When K2AgSbI6 (space group No. 225) is calculated with PET-OMat-S (machine-learned potential), the unit cell volume (40 atoms) is 1746 Å³.

When Te4O6Cl3F (space group No. 1) is calculated with r2SCAN+D3(BJ), the unit cell volume is 264.3 Å³ and the number of atoms in the cell is 14.